crystal	space group	theory	remark	result
Fr2MoCuI6	Fm-3m	r²SCAN+rVV10	not the ground state	unit cell volume 1486 Å³; number of formula units Z 4
2H-BaMnO3	P63/mmc	PBE	not the ground state	unit cell volume 141.1 Å³; number of atoms in the cell 10
AsAlO3	R3m	SevenNet-l3i5+D3(BJ) (machine-learned potential)	-	cell volume V (hexagonal axes, Z = 3) 169.4 Å³
Ta3Nb3In2	Pmm2	PBEsol	-	unit cell volume 145.7 Å³; number of formula units Z 1; volume per atom 18.21 Å³
PdNi2	Immm	PET-OMat-S (machine-learned potential)	-	conventional cell volume (Z = 2) 74.44 Å³
CaMg4Y	P-6m2	PET-OMat-S (machine-learned potential)	-	conventional cell volume (12 atoms) 323.3 Å³; volume per atom 26.94 Å³
WIr5	Amm2	r2SCAN	-	volume of the unit cell 174.1 Å³; number of formula units Z 2
Sc2Ta3Ir5	P4/mmm	r2SCAN	-	volume of the unit cell 161.3 Å³; number of atoms in the cell 10
NbWS3Se	P3m1	GFN1-xTB (tight binding)	-	unit cell volume 102.2 Å³; number of formula units Z 1
B2 MgAg	Pm-3m	EAM (force field)	-	volume of the unit cell 39.34 Å³; number of formula units Z 1; volume per atom 19.67 Å³
Ba3SrO4	Pm-3m	PBE	-	volume of the conventional unit cell 167.2 Å³; number of formula units Z 1
YCu4Al	Cmmm	r2SCAN	-	cell volume V (Z = 2) 180.6 Å³
YAgSi	P63/mmc	AM05	-	unit cell volume 119.7 Å³; number of atoms in the cell 6
Ga5C4	P21	r2SCAN	-	unit-cell volume (Z = 8) 1099 Å³
Fe2NBr3	C2/m	r²SCAN+U+rVV10	-	unit-cell volume (24 atoms) 611.0 Å³
Rb2Sn2O3	R-3m	HSE06	-	unit cell volume (hexagonal axes, Z = 3) 496.9 Å³